Calculated properties

AuTlI4 (C2/m, no. 12) by PBEsol -> median photon energy of the optical transitions 1.701 eV
AgSnTlS3 (Cmcm, no. 63), biaxial ε∥ = +1.6%, (001) plane by LDA -> median photon energy of the optical transitions 2.997 eV
Ag3HfF7 (R3m, no. 160) by PBEsol (remark: doubtful: two programs disagree under PBEsol) -> median photon energy of the optical transitions 8.452 eV